Calculated properties

Compound & Symmetry & System & Theory & Result & experimental value \\
\hline
BaNbO2N & P4mm & - & a learned potential, harmonic, on a structure that the potential relaxed and DFT didn't & upper-to-lower edge frequency ratio of the lowest phonon band gap (machine-learning potential, 1 if no gap) 1.07; zero-point vibrational energy (ZPVE) from a machine-learning interatomic potential 60.7 meV/atom; MLIP vibrational entropy S_vib at 298 K 111.5 J/(mol K) & - \\
NaBaRh & Cmcm & - & PET-OMat, harmonic (on a structure that the potential relaxed and DFT didn't) & upper-to-lower edge frequency ratio of the lowest phonon band gap (machine-learning potential, 1 if no gap) 1; zero-point vibrational energy (ZPVE) from a machine-learning interatomic potential 17.3 meV/atom; MLIP vibrational entropy S_vib at 298 K 144.6 J/(mol K); harmonic heat capacity at 298 K by a learned potential 73.2 J/(mol K) & - \\
β-Y2Si2O7 & C2/m & element: Y & a learned potential, harmonic, on a structure that the potential relaxed and DFT didn't & upper-to-lower edge frequency ratio of the lowest phonon band gap (machine-learning potential, 1 if no gap) 1.01; zero-point vibrational energy (ZPVE) from a machine-learning interatomic potential 85.5 meV/atom; MLIP vibrational entropy S_vib at 298 K 179 J/(mol K); average vibrational frequency of Y from a machine-learning potential 200 cm⁻¹; MLIP-predicted per-axis RMS thermal displacement of Y atoms at 298 K 0.067 angstrom & - \\
KSrNbO4 & P4/nmm & - & a learned potential, harmonic, on a structure that the potential relaxed and DFT didn't & upper-to-lower edge frequency ratio of the lowest phonon band gap (machine-learning potential, 1 if no gap) 1.02; zero-point vibrational energy (ZPVE) from a machine-learning interatomic potential 55.2 meV/atom; MLIP vibrational entropy S_vib at 298 K 170.8 J/(mol K) & - \\
Mo2Tc3Au3Zn4 & P4/mmm & - & a learned potential, harmonic, on a structure that the potential relaxed and DFT didn't & upper-to-lower edge frequency ratio of the lowest phonon band gap (machine-learning potential, 1 if no gap) 1; zero-point vibrational energy (ZPVE) from a machine-learning interatomic potential 27.2 meV/atom; MLIP vibrational entropy S_vib at 298 K 449 J/(mol K) & - \\
Tl2PtBr4 & P4/mmm & - & a learned potential, harmonic, on a structure that the potential relaxed and DFT didn't & upper-to-lower edge frequency ratio of the lowest phonon band gap (machine-learning potential, 1 if no gap) 1.16; zero-point vibrational energy (ZPVE) from a machine-learning interatomic potential 17.8 meV/atom; MLIP vibrational entropy S_vib at 298 K 354.2 J/(mol K) & - \\
sulvanite-type copper tantalum sulfide (Cu3TaS4) & - & - & PET-MAD, harmonic (on a structure that the potential relaxed and DFT didn't) & upper-to-lower edge frequency ratio of the lowest phonon band gap (machine-learning potential, 1 if no gap) 1.25; zero-point vibrational energy (ZPVE) from a machine-learning interatomic potential 37.5 meV/atom; MLIP vibrational entropy S_vib at 298 K 255.2 J/(mol K); harmonic heat capacity at 298 K by a learned potential 180.8 J/(mol K) & - \\
Mg3Au & I4/mmm & - & PET-MAD, harmonic (on a structure that the potential relaxed and DFT didn't) & upper-to-lower edge frequency ratio of the lowest phonon band gap (machine-learning potential, 1 if no gap) 1.32; zero-point vibrational energy (ZPVE) from a machine-learning interatomic potential 33.1 meV/atom; MLIP vibrational entropy S_vib at 298 K 140.4 J/(mol K); harmonic heat capacity at 298 K by a learned potential 92.4 J/(mol K) & Mg3Au (phase not stated): heat capacity = 97.2 J/(mol K) (290 to 373 K, mean over 17-100 C) \\
SrLaOs2N4 & P4/mmm & - & a learned potential, harmonic, on a structure that the potential relaxed and DFT didn't & upper-to-lower edge frequency ratio of the lowest phonon band gap (machine-learning potential, 1 if no gap) 1.04; zero-point vibrational energy (ZPVE) from a machine-learning interatomic potential 63.0 meV/atom; MLIP vibrational entropy S_vib at 298 K 182.4 J/(mol K) & - \\
LiBF4 (lithium tetrafluoroborate) & C2221 & - & a learned potential, harmonic, on a structure that the potential relaxed and DFT didn't & upper-to-lower edge frequency ratio of the lowest phonon band gap (machine-learning potential, 1 if no gap) 1.1; zero-point vibrational energy (ZPVE) from a machine-learning interatomic potential 85.9 meV/atom; MLIP vibrational entropy S_vib at 298 K 132.6 J/(mol K) & - \\
YNiPdAl3 & P-6m2 & element: Y & a learned potential, harmonic, on a structure that the potential relaxed and DFT didn't & upper-to-lower edge frequency ratio of the lowest phonon band gap (machine-learning potential, 1 if no gap) 1.1; zero-point vibrational energy (ZPVE) from a machine-learning interatomic potential 37.9 meV/atom; MLIP vibrational entropy S_vib at 298 K 176.4 J/(mol K); average vibrational frequency of Y from a machine-learning potential 135 cm⁻¹; MLIP-predicted per-axis RMS thermal displacement of Y atoms at 298 K 0.076 angstrom & - \\
BaInSn3 & I4mm & - & a learned potential, harmonic, on a structure that the potential relaxed and DFT didn't & upper-to-lower edge frequency ratio of the lowest phonon band gap (machine-learning potential, 1 if no gap) 1.18; zero-point vibrational energy (ZPVE) from a machine-learning interatomic potential 16.3 meV/atom; MLIP vibrational entropy S_vib at 298 K 251.5 J/(mol K) & - \\
Ta3Co3Sb4 & I-43d & element: Sb & a learned potential, harmonic, on a structure that the potential relaxed and DFT didn't & upper-to-lower edge frequency ratio of the lowest phonon band gap (machine-learning potential, 1 if no gap) 1.07; zero-point vibrational energy (ZPVE) from a machine-learning interatomic potential 30.0 meV/atom; MLIP vibrational entropy S_vib at 298 K 352 J/(mol K); average vibrational frequency of Sb from a machine-learning potential 155 cm⁻¹; MLIP-predicted per-axis RMS thermal displacement of Sb atoms at 298 K 0.070 angstrom & - \\